DFT results

Calculations on Tl2Mn3Br8 (C2/m) with r2SCAN+U+rVV10 yield a sizes of spin moments (with spin-orbit coupling, Mn) of 4.54 μB.
With r²SCAN, we obtain for Ba3Fe2O5Te (P4/mmm) (remark: without LO-TO splitting) a highest zone-center phonon frequency of 700 cm⁻¹.
With r²SCAN, we obtain for Sc3ZnN(01-12) (R-3c) a surface energy of 1.55 J/m².
Calculations on Co2RuGa4 (I4/mmm) with r²SCAN yield an electrons per atom (filled shells, Ga 4p) of 2.1 and a band centre from the Fermi level (filled shells, Ga 4p) of -4.31 eV.
Calculations on thiospinel CuTi2S4(111) (half a plane of Ti termination above Cu) with r²SCAN yield a moment within spheres of topmost atoms (Ti) of 0.80 μB.
Calculations on Pd2CuAl3 (P-3m1) with EAM (force field) yield a lowest optical phonon at the zone centre (negative if imaginary) of 43.62 cm⁻¹.
Calculations on CsMnTiBr6 (C2) with r2SCAN+U+rVV10 shifted to the HSE06 gap yield a refractive index at 589 nm (at 27° from c) of 1.83, a refractive index at 589 nm (at 28° from a) of 1.86 and a refractive index at 589 nm (along b) of 1.87.
With r2SCAN with HSE06 band edges, we obtain for H vacancy in KH (Fm-3m) a unpaired electrons (charge +1) of 0.00, a unpaired electrons (charge 0) of 1 and a unpaired electrons (charge -1) of 0.00.